| Crystal | Symmetry | Theory | Remark | Total magnetic moment per formula unit [μB] |
|---|---|---|---|---|
| rhombohedral In1 O6 Rh1 Sr3 | R-3c, no. 167 | r2SCAN+rVV10 | - | 0.00 |
| cubic Co2 Li1 Si1 | Fm-3m, no. 225 | DFT-r2SCAN | - | 0.00 |
| hexagonal Cu1 Ga1 Mn1 | P-6m2, no. 187 | PBEsol+SOC | another spin order may be lower | 2.86 |
| tetragonal Fe2 Ni1 Pt1 | I4/mmm, no. 139 | DFT-PBE | - | 6.74 |
| trigonal S4 Se2 Zr3 | P3m1, no. 156 | r2SCAN+rVV10 | - | 0.00 |
| tetragonal La1 Na1 O4 V1 | P4/nmm, no. 129 | DFT-r2SCAN | - | 0.00 |
| rhombohedral O6 Ru1 Sr2 Y1 | R-3, no. 148 | DFT-PBEsol | another spin order may be lower | 3.0 |
| orthorhombic Ge1 Te4 Zr1 | Cmc21, no. 36 | rev-vdW-DF2 | - | 0.00 |
| cubic Al2 Fe1 O4 | Fd-3m, no. 227 | DFT-r2SCAN | - | 0.00 |
| rhombohedral Cs1 S2 Ti1 | R3m, no. 160 | MVS | another spin order may be lower | 1.0 |
| monoclinic Sc1 Se2 | C2/m, no. 12 | r2SCAN+rVV10 | - | 0.00 |
| rhombohedral F6 K1 Pt1 | R-3, no. 148 | DFT-r2SCAN | the magnetic order is undecided | 1.00 |
| rhombohedral Ba1 Fe1 O6 Sc2 | R-3, no. 148 | r2SCAN+SOC | another spin order may be lower | 2.00 |
| Li2Ni2H5 | P4/mmm | DFT-r2SCAN | - | 0.00 |
| BeAl2SiP4 | I-42m | DFT-r2SCAN | - | 0.00 |
| LiNbO3-type MgTiO3 | R3c | DFT-r2SCAN | - | 0.00 |
| orthorhombic Co1 Fe2 Ni5 | Cmmm, no. 65 | DFT-PBEsol | another spin order may be lower | 10.02 |
| MnCoPt2Ni2 | P2/m | DFT-PBEsol | another spin order may be lower | 6.61 |
| rhombohedral C2 Ca1 | R-3m, no. 166 | DFT-r2SCAN | - | 0.00 |
| rhombohedral As1 Fe3 Se3 V3 | R3m, no. 160 | DFT-r2SCAN | - | 0.00 |
| LiTlHgZnS4 | I-4 | DFT-r2SCAN | - | 0.00 |
| tetragonal Cl5 Cs2 Rb1 Yb1 | P4/mmm, no. 123 | r2SCAN+rVV10 | - | 0.00 |
| triclinic Ce1 Hf7 O16 | P1, no. 1 | DFT-r2SCAN | - | 0.00 |
| CrB-type HfAl | Cmcm, no. 63 | r2SCAN+rVV10 | - | 0.00 |
| orthorhombic Ga9 Ni2 Tm3 | Immm, no. 71 | DFT-r2SCAN | 4f moments left out | 0.00 |
| tetragonal Np1 S2 | P4/nmm, no. 129 | HISS | another spin order may be lower | 3.89 |
| trigonal Mg1 N4 Nb2 | P-3m1, no. 164 | DFT-r2SCAN | - | 0.00 |
| tetragonal Co1 Fe14 Ni1 | I4/mmm, no. 139 | DFT-PBEsol | another spin order may be lower | 35.46 |
| Ni2Sc2O7 | Fd-3m | r2SCAN+U | - | 0.00 |
| Mn3CuAl4 | Pmmm | DFT-r2SCAN | - | 0.00 |
| Na2ReO4Cl | P-4 | DFT-r2SCAN | - | 0.00 |
| TlAu2ScCl6 | C2/m | HSEsol | - | 0.00 |